DFT results

Crystal, Symmetry, Theory, Remark, Result
Al4C5Zr2, No. 166, DFT-r2SCAN, -, "ε″ (interband, 3 eV) 4.5; ε″ (interband, 5 eV) 7.6"
BiSe2Y4, No. 63, r²SCAN+rVV10, -, electron occupation of the 4d subshell per yttrium atom 2.2; E_F-referenced center of mass of the occupied Y 4d partial DOS -2.56 eV; electron occupation of the 6s subshell per bismuth atom 1.6; E_F-referenced center of mass of the occupied Bi 6s partial DOS -11.49 eV; electron occupation of the 6p subshell per bismuth atom 3.8; E_F-referenced center of mass of the occupied Bi 6p partial DOS -3.04 eV
AuCuSr2, No. 225, SCAN, -, D(E) averaged from about 0.2 eV below to about 0.2 eV above E_F 0.715 states/eV per atom; average v_F 6.100 10⁵ m/s
BiCuOTe, No. 129, HSE06 with spin–orbit coupling, -, "minimum electron effective mass m*_e,min over all directions 0.18 m0; m_e* (heaviest direction) 0.51 m0; electron density-of-states effective mass 0.60 m0; conduction band effective density of states N_c at room temperature 1.2e+19 cm^-3; effective mass of holes 0.33 m0; minimum hole effective mass over all directions 0.25 m0"
Sc2ZrRh3Si3, Amm2, DFT-r2SCAN, -, resistivity–mean free path product along the worst axis 53.1 ×10⁻¹⁶ Ω m²
IrTe6I3, R-3c, Boltzmann equation in r²SCAN+rVV10, relaxed again to a volume 9% larger than its try's, "relative coherence contribution to the lattice thermal conductivity at room temperature (BTE, r2SCAN) 10.00 %; anisotropy factor κ_lat(max)/κ_lat(min) at room temperature from the BTE with the r2SCAN meta-GGA 4.10; 300 K lattice thermal conductivity (LTC) in the lowest-κ direction from r2SCAN Boltzmann transport calculations 0.48 W/(m K); mean relative phonon linewidth at room temperature (BTE, r2SCAN) 1.60 %; directionally averaged lattice thermal conductivity κ_L at room temperature from the r2SCAN phonon BTE 0.97 W/(m K)"
Co3Ga9Tm2, No. 63, DFT-r2SCAN, -, atomic volume 15.1 Å^3/atom
AlNOZn, No. 109, r²SCANh, -, net magnetization 0.00 μ_B/atom